crystal	symmetry	functional	electronic density of states at the Fermi level N(E$_F$) [per eV per atom]
Ge$_2$SbS$_3$	P2$_1$/m	r2SCAN+rVV10	0.21